With DFT (PBE), we obtain for Sn3C2Ge (P3m1, No. 156) a conventional cell volume of 121.8 Å³ and a number of formula units Z of 1. With WC, we obtain for gallium(III) phosphate (GaPO4) (I-4, No. 82) a unit cell volume (12 atoms) of 183.2 Å³.